monoclinic Mg5ZnCl12 (C2/m) by r²SCAN+SOC → magnitude of the valence-band spin splitting 0.00 meV, spin-splitting parameter α of the valence band 0.00 eV Å, magnitude of the conduction-band spin splitting 0.00 meV, k-linear conduction-band spin-splitting coefficient 0.00 eV Å
BiInNbTe5 (P3) by r²SCAN+rVV10 → formation energy from the elements -0.38 eV per atom
tetragonal CuScOS (P4/nmm) by r2SCAN → Cu phonon band center 106 cm⁻¹, Sc phonon band center 240 cm⁻¹, O phonon band center 462 cm⁻¹, S phonon band center 221 cm⁻¹
BaGe7N10 (Pc) by r2SCAN → energy above the convex hull 29 meV per atom, cohesive energy 4.57 eV per atom, D_calc 5.21 g/cc
monoclinic Ba2SnTe2S2 (P21/m), (001) face, Ba-terminated, with Te beneath by r²SCAN+rVV10 → surface formation energy 0.45 J/m²
interface of Al0.625In0.375N with Ga0.8125In0.1875N (substrate: Ga0.8125In0.1875N(10−10)) by HSE06+SOC → calculated band gap Eg of the first layer 2.841 eV, calculated band gap Eg of the second layer 2.399 eV
sapphire (aluminum oxide), Zn replacing Al by r2SCAN → ε(+1/0) − Ev 0.24 eV, ε(0/-1) − Ev 0.76 eV
Zn2Sn2SbAs3 (C2) by r²SCAN+SOC (remark: The undoped crystal's own electrons and holes change the coefficient by 10 μV/K or more up to 10¹⁸ per cm³ at 300 K, up to 10¹⁹ at 600 K and up to 10¹⁹ at 900 K, and the second set's often at heavier doping and lower temperature too. Those values, of which some even have their sign reversed, hang on the gap, and on giving electrons and holes the same relaxation time. r2SCAN usually makes a gap too narrow. HSE06 gives these bands a gap of 0.46 eV) → intrinsic Seebeck coefficient at 300 K -135 μV K⁻¹, intrinsic Seebeck coefficient at 600 K -95 μV K⁻¹, intrinsic Seebeck coefficient at 900 K -95 μV K⁻¹
monoclinic Sc5HfC4 (C2/m) by r2SCAN → d ln μ/d ln V of the magnetic moment μ 0.23, B 118 GPa
cubic CdS(110) with a ZnTiO3(10-14) overlayer by r²SCAN+rVV10 → work of separation 0.648 J/m², smallest cross-interface atomic separation 2.22 Å, interfacial dipole 0.250 eV
cubic MgPt2 (Fd-3m) by EAM (force field) → incompressibility 165 GPa
AlN(10-10) with a ZnP2(001) overlayer by r²SCAN+rVV10 → work of separation 1.66 J/m², smallest cross-interface atomic separation 1.98 Å, interfacial dipole 0.269 eV
monoclinic Ga2Te2Se (Cc) by HSE06+SOC → intrinsic Seebeck coefficient at 900 K with DOS scattering -286 μV K⁻¹
KNpVBr6 (P-31c) by r²SCAN+U+rVV10 shifted to the HSE06 gap → refractive index n (λ → ∞) 1.76, high-frequency dielectric constant 3.11, refractive index n (λ = 589 nm) 1.79, optical anisotropy Δn in the long-wavelength limit 0.049, birefringence Δn at 589 nm 0.057, Abbe's number 35
MgZrCuZn (F-43m) by r2SCAN → unscreened Drude plasma energy 5.08 eV, lowest plasmon energy 13.80 eV, interband absorption edge 0.36 eV, −ε1/ε2 at 633 nm 0.12, solar absorptance αs (opaque) 44 %, light transmittance τv of a 10 nm layer 29 %
trigonal Li3CeSb2 (P-3m1) by r2SCAN → average self-force constant of Li 37 N/m, average self-force constant of Ce 88 N/m, average self-force constant of Sb 83 N/m
orthorhombic CdGaON (Pca21), C replacing O by HSE06 → ε(+4/+2) − Ev 0.45 eV, Ec − ε(+4/+2) 1.21 eV
a-ZrTiHfYOx (Zr:Ti:Hf:Y = 47:31:11:11) by r²SCAN+rVV10 (remark: a learned potential made the glass) → harmonic cV at 500 K 0.552 J/g·K, harmonic cV at 600 K 0.571 J/g·K
monoclinic MgAgSe2O6 (C2/m), +2.4% strain along the [100] axis, no transverse cell relaxation by PBEsol → lowest ω_opt(Γ) (< 0 if imaginary) 98.96 cm⁻¹
triclinic BaV8O16 (P-1) by r²SCAN+U → calculated bandgap 0.23 eV
CsMnCmSe3 (Cmcm) by HSE06 → calculated min. direct gap 2.95 eV, calculated energy gap including spin-orbit interaction 2.86 eV
hexagonal strontium nickelate (P63mc) by r²SCAN+U → mean atomic volume 12.0 Å3/atom
tetragonal FePd4Cu5 (P4/mmm) by r2SCAN → mean atomic volume 13.0 Å3/atom
rhombohedral Ta2CAs (R3m) by r2SCAN → formation energy from the elements -0.60 eV per atom